Zr$_8$Ga$_2$BC (P422, #89)
functional: LDA
cell volume: 204.0 Å³
number of formula units Z: 1

YRh$_3$As$_2$ (C2/m, #12)
functional: r²SCAN
cell volume: 600.5 Å³
number of formula units Z: 6

ScMg$_2$ (P4/nmm, #129)
functional: r²SCAN
cell volume (Z = 2): 139.8 Å³

PrCuO3 (R-3c)
functional: PBEsol
cell volume (hexagonal axes): 331.6 Å³
number of atoms in the cell: 30
volume per atom: 11.05 Å³

strontium metatantalate (P-31m, #162)
functional: r²SCAN
cell volume (9 atoms): 129.8 Å³
volume per atom: 14.42 Å³

ordered BaZr$_{0.5}$Hf$_{0.5}$O$_3$ (P4/mmm, #123)
functional: SevenNet-l3i5 (machine-learned potential)
cell volume: 151.3 Å³
number of atoms in the cell: 10

LaAuC (C2/m, #12)
functional: r2SCAN+rVV10
cell volume (Z = 4): 245.4 Å³

CsCu4Se3 (P4/mmm)
functional: PET-OMAD-S (machine-learned potential)
cell volume (8 atoms): 161.3 Å³
volume per atom: 20.17 Å³